crystal & space group & method & N(EF) [per eV per atom] \\
\hline
Zr5Fe3 & P4/mmm, #123 & DFT-r2SCAN & 1.00 \\
Ba2RhGa & R3m & r2SCAN+rVV10 & 0.95 \\
LaY2In2 & P-1, #2 & DFT-r2SCAN & 0.57 \\
LuZrGe4 & Amm2 & DFT-r2SCAN & 0.27 \\
NpPtGa5 & P4/mmm, #123 & DFT-r2SCAN & 0.38 \\
Nb5Mn3 & P4/mmm & DFT-r2SCAN & 0.46 \\
SrAgGa6 & P4/mmm, #123 & DFT-r2SCAN & 0.26 \\
Co2Pd9Au & P4/mmm, #123 & DFT-r2SCAN & 0.92 \\